First-principles data

| Crystal | Symmetry | Case | Functional | Remark | Result |
|---|---|---|---|---|---|
| ordered ZrSe<sub>0.5</sub>S<sub>1.5</sub> | C2/m, No. 12 | Zr<sub>i</sub> center, growth conditions giving the lowest defect formation energy | r2SCAN+rVV10 with HSE06 band edges | further charges may be stable | energy of defect formation with the Fermi level at the gap centre -1.41 eV |
| BaTiRhP2 (barium titanium rhodium phosphide) | I-4m2 | - | DFT-r2SCAN | - | ε″ (interband, 3 eV) 12; ε″ (interband, 5 eV) 8.9 |
| InPOTeSe<sub>2</sub> | P1, No. 1 | - | DFT-PBEsol | - | hole effective mass (harmonic mean over directions) 0.834 m₀; G<sub>VRH</sub> 10.36 GPa; E<sub>VRH</sub> 25.78 GPa; Poisson's ratio (Voigt–Reuss–Hill average) 0.244; polycrystalline P-wave velocity 2.539 km s⁻¹ |
| C<sub>2</sub>H<sub>3</sub>InO<sub>5</sub> | I-42d, No. 122 | - | r2SCAN and r2SCAN+rVV10 | - | ω<sub>LO</sub>,max 3627 cm⁻¹ |